First-principles data

Crystal	Symmetry	Case	Functional	Remark	Result	measured
Ca3IrC4	C2/m	193Ir Mössbauer parameters	DFT (r2SCAN)	-	δ(Ir) relative to metallic Ir 1.29 mm/s	-
scheelite-type AgIO4	-	-	r²SCAN with spin–orbit coupling	The undoped crystal's own electrons and holes change the coefficient by 10 μV/K or more up to 10¹⁸ per cm³ at 300 K, up to 10²⁰ at 600 K and up to 10²¹ at 900 K, and the second set's often at heavier doping and lower temperature too. Those values, of which some even have their sign reversed, hang on the gap, and on giving electrons and holes the same relaxation time. r2SCAN usually makes a gap too narrow. HSE06 gives these bands a gap of 1.62 eV; The holes are so heavy that they may hop rather than move in bands, which the calculation assumes	Seebeck coefficient at zero doping and 300 K with 1/τ(E) ∝ DOS(E) -617 uV/K; Seebeck coefficient at zero doping and 600 K with 1/τ(E) ∝ DOS(E) -284 uV/K; Seebeck coefficient at zero doping and 900 K with 1/τ(E) ∝ DOS(E) -185 uV/K	-
TlAgTeO3	Iba2	-	r²SCAN and r²SCAN+rVV10	-	static relative permittivity 15.0	-
Cs2InH5	P4/mmm	-	DFT-PBEsol	-	enthalpy of formation -0.14 eV atom⁻¹	-
Ca3MgCdAl	I4/mmm	-	hybrid DFT (HSE06)	-	computed E_gap 0.00 eV	-
Cd16PdTe15	I-43m	-	DFT (r2SCAN)	-	V/N 34.8 Å³ per atom	-
Li3DyAs2	P-3m1	-	DFT (r2SCAN)	4f moments left out	net spin moment 0.00 μB per atom	-
V2WSi6	C222	neutral vanadium on the silicon site (10-fold site), supercell size: 36 atoms	HSE03	-	density of states within about 0.4 eV of the Fermi energy 0.331 states/eV per atom	-
IrCo2Ni8	C2/m	-3% strain applied along the [010] axis	PBEsol+DMFT	-	largest screened d-shell local moment in the paramagnetic phase 1.180 μ_B; maximum equal-time d-shell moment 1.724 μ_B; quasiparticle mass renormalisation 2.344	-
YTiTaO6	P21/c	-	hybrid DFT (HSE06)	-	computed E_gap 5.19 eV	-
Mn2Sc2S5	C2/m	-	r²SCAN+rVV10	-	enthalpy of formation -1.70 eV atom⁻¹	-
Ca5MgNi4	C2/m	-	DFT (r2SCAN)	-	imaginary part of the interband dielectric function at 0.5 eV 57; imaginary part of the interband dielectric function at 0.75 eV 35; imaginary part of the interband dielectric function at 1 eV 26; imaginary part of the interband dielectric function at 1.25 eV 19; imaginary part of the interband dielectric function at 1.5 eV 13; imaginary part of the interband dielectric function at 2 eV 11	-
AgAlSiTe4	I-4	-	DD-r²SCANH with spin-orbit coupling	-	computed E_gap 1.83 eV	-
C40 CrSi2	-	+1% strain applied along the [0001] axis	GW (G₀W₀@PBE)	-	computed E_gap 0.52 eV	unstrained CrSi2 (P6222): band gap 0.3 eV (300 K)
SrLa2SnO6	R3	R3 order with 40% unlike pairs	hybrid DFT (HSE06)	doubtful: a label or description may not fit the structure that was computed	computed E_gap 5.07 eV	-
ScRuP	P-62m	-	DFT (r2SCAN)	-	plasma frequency ω_p 4.12 eV; r.m.s. Fermi speed 5.71 ×10⁵ m/s; bulk resistivity × electron mean free path 17.1 ×10⁻¹⁶ Ω m²; minimum unscreened plasma frequency 1.52 eV; ħω_p (max) 6.80 eV; best-axis ρλ 6.48 ×10⁻¹⁶ Ω m²	-
Sr4CoFeO8	Cmmm	-	r²SCAN+U	-	modulus of rigidity 70.1 GPa; Young's modulus of elasticity 176 GPa; Poisson's ratio 0.26; density 5.35 g/cm³; incompressibility K 121 GPa; universal anisotropy index A^U 0.05	-
normal spinel Li2ZnCl4	-	-	DFT (r2SCAN)	-	Cl quadrupolar asymmetry parameter η_Q 0.00; unsigned quadrupole coupling constant (QCC) of Cl 23.0 MHz; max. NQR freq. (Cl) 11.5 MHz	-
La4ZnTe3	Cmmm	-	r²SCAN+rVV10	-	width of the hyperbolic region 0.00 eV; mean imaginary dielectric constant ε₂ due to interband transitions at wavelengths of 800 to 2500 nm 24	-
La6Ge3S14	P3	holes	r²SCAN with spin–orbit coupling	-	Seebeck coefficient at 300 K and a carrier concentration of 1e+18 cm⁻³ 617 uV/K; Seebeck coefficient at 300 K and a carrier concentration of 1e+19 cm⁻³ 418 uV/K; Seebeck coefficient at 300 K and a carrier concentration of 1e+20 cm⁻³ 220 uV/K; Seebeck coefficient at 300 K and a carrier concentration of 1e+21 cm⁻³ 19 uV/K	-
F-43m ZnSe(110) on I-42d CuGaSe2(110)	-	-	r²SCAN+rVV10 with dielectric-dependent hybrid r²SCAN band edges	-	valence band offset ΔE_v (positive if lower in CuGaSe2) -1.02 eV	the interface of ZnSe with CuGaSe2: valence band offset 0.6 eV (in size, core-level XPS)
WZ AlAs	-	-	DFT-PBEsol	-	compression modulus 72 GPa	AlAs (F-43m): bulk modulus 75.3 GPa
amorphous Si0.54Al0.24Y0.22O1.33N0.29	-	-	r²SCAN+rVV10	a learned potential made the glass	harmonic specific heat at 500 K 0.801 J g⁻¹ K⁻¹; harmonic specific heat at 600 K 0.847 J g⁻¹ K⁻¹	-
Ag5AuF2	I4/mmm	-	DFT (r2SCAN)	-	closest Ag–F contact distance 2.59 Å; nearest-neighbour spacing d(Ag–Ag) 2.89 Å; closest Ag–Au contact distance 2.89 Å	-